Computed values

DFT-r2SCAN gives Sm3Ga2 (space group I4/mcm, tetragonal) a net magnetic moment excluding 4f moments of 0.00 μB per formula unit.
DFT-r2SCAN predicts that NdCoIn5 (space group P4/mmm, tetragonal) has a net magnetic moment excluding 4f moments of 0.00 μB per formula unit.
DFT-r2SCAN predicts that Ba4Nd2Cu2O9 (space group P-4n2, tetragonal) has a net magnetic moment excluding 4f moments of 0.00 μB per formula unit.
DFT-r2SCAN predicts that Sm6Co2In (space group Immm) has a net magnetic moment excluding 4f moments of 0.00 μB per formula unit.
DFT-r2SCAN predicts that Er (space group P63/mmc) has a net magnetic moment excluding 4f moments of 0.59 μB per formula unit, a μ₀M (excl. 4f moments) of 0.22 T and a P(EF) in % without 4f magnetic moments of -3.
DFT-r2SCAN gives NdCoAsO (space group P4/nmm) a net magnetic moment excluding 4f moments of 0.58 μB per formula unit, a μ₀M (excl. 4f moments) of 0.10 T and a P(EF) in % without 4f magnetic moments of 35.
DFT-r2SCAN predicts that PmCmV2O8 (space group I-4m2, tetragonal) has a net magnetic moment excluding 4f moments of 7 μB per formula unit and a μ₀M (excl. 4f moments) of 0.48 T.
DFT-r2SCAN gives SmCoSb2 (space group P4/nmm, tetragonal) a net magnetic moment excluding 4f moments of 0.00 μB per formula unit.
r2SCAN+rVV10 predicts that Rb2PrUS4 (space group P2/m, monoclinic) (remark: 4f levels left out) has a net magnetic moment excluding 4f moments of 3 μB per formula unit, a μ₀M (excl. 4f moments) of 0.15 T and a P(EF) in % without 4f magnetic moments of 99.